crystal & space group & method & mean atomic volume [Å3/atom] \\
\hline
Ni$_{3}$Pd & P6$_{3}$/mmc & DFT (PBEsol) & 11.5 \\